First-principles data

crystal; space group; case; method; result
Fe2Mn; C2/m; -; DFT (PBEsol); "length of lattice vector a 7.717 Å; unit-cell parameter b 3.444 Å; c-axis lattice parameter 2.449 Å; ρ 8.906 g/cm3; mean nearest-neighbor separation 2.417 Å; angle β between the conventional lattice vectors a and c 107.3 degrees"
InGa3Al4N8; P3m1; at 6 GPa; DFT (PBEsol); hole eff. mass (directional harmonic avg.) 0.798 m_0
La6Mg5Sb; Cmmm; -; r2SCAN meta-GGA; "EFG tensor eigenvalue V_zz for Sb -3.97 ×10²¹ V/m²; EFG asymmetry (Sb) 0.92; Sb NQCC (absolute value) 52.1 MHz; highest ν_NQR(Sb) 14.0 MHz"
Pt2Sc4Zn3; P-3m1; -; r2SCAN meta-GGA; "Sc 3d partial density of states at the Fermi level per eV per Sc atom 0.90; Pt 5d partial density of states at the Fermi level per eV per Pt atom 0.13; Zn 3d partial density of states at the Fermi level per eV per Zn atom 0.015"